First-principles data

Compound, Symmetry, Theory, Result
rhombohedral Sn₃NiAu₂, R-3c, SevenNet-0 (machine-learned potential), "unit-cell volume (hexagonal axes, 36 atoms) 780.0 Å³"
NaCl-type TlBr, -, PBEsol, unit-cell volume 281.3 Å³; number of atoms in the cell 8